Simulation summary

Crystal & Symmetry & Theory & Result \\
\hline
Nb$_{2}$GeC MAX phase & - & PBEsol & cell volume V (Z = 2) 112.5 Å³ \\
tetragonal K$_{2}$Ba$_{2}$OTe$_{2}$ & I4/mmm, #139 & r²SCAN & cell volume V (14 atoms) 508.9 Å³ \\
Rh2TbGe2 & I4/mmm, #139 & r²SCAN & cell volume V 174.8 Å³; number of formula units Z 2 \\
YZrCu2Sn2 & P-6m2 & r²SCAN & cell volume V (6 atoms) 121.8 Å³ \\
tetragonal Cs$_{2}$FBr & P4/mmm, #123 & LDA & cell volume V (Z = 1) 144.6 Å³ \\
AgSeO3 & C2/m & SCAN+rVV10 & cell volume V 307.3 Å³; number of atoms in the cell 20 \\
Sc3CuZn2N & Fd-3m & r²SCAN & cell volume V 1687 Å³; number of atoms in the cell 112 \\
rhombohedral ZrAg & R$\bar{3}$m, #166 & r²SCAN & cell volume V (hexagonal axes) 120.0 Å³; number of formula units Z 3; volume per atom 19.99 Å³ \\